Calculated properties

With r2SCAN meta-GGA, we obtain for a nitrogen interstitial defect (Nᵢ) in Pd₁₃Mo₃ in Amm2 a N–host binding energy for a single guest atom of 0.17 eV, a relaxation volume Ω_rel of an interstitial nitrogen atom of 8.6 Å^3 and a change in total magnetization of the cell upon insertion of one N atom of 0.00 μB.
With r2SCAN meta-GGA, we obtain for a nitrogen interstitial defect (Nᵢ) in Ni₇Mn in Fm3̄m a N–host binding energy for a single guest atom of -0.75 eV, a relaxation volume Ω_rel of an interstitial nitrogen atom of 8.7 Å^3 and a change in total magnetization of the cell upon insertion of one N atom of -0.23 μB.